First-principles data

compound, space group, method, lowest plasmon [eV], plasmonic quality −ε1/ε2 at 633 nm, sunlight absorbed by an opaque piece [%], daylight through a 10 nm film [%]
ordered YMg0.75Cd0.25, "P4/mmm, tetragonal", DFT-r2SCAN, 11.73, 0.08, 46, 29